First-principles data

Hf2Zr2S7Te (space group Cm) by r2SCAN+D3(BJ) → average distance between Zr and its 6 nearest neighbours 2.592 Å